First-principles data

Compound & Space group & Functional & Result \\
\hline
Sr2CdO3 & I4/mmm & AM05 & cell volume V (Z = 2) 188.9 Å³ \\
PdNi3In2 & P-6m2 & RPBE & cell volume (Z = 1) 103.3 Å³ \\
CuPt3CrS5 & P-1 & r2SCAN+rVV10 & volume of the unit cell 703.6 Å³; number of formula units Z 4 \\
hexagonal YNi3Sn2 & P-62m, no. 189 & r2SCAN meta-GGA & cell volume (Z = 3) 311.0 Å³ \\